Calculated properties

magnesium selenide [Cm, #8] / PET-MAD-S 1.6 (machine-learned potential) / unit-cell volume: 316.7 Å³ / number of formula units Z: 6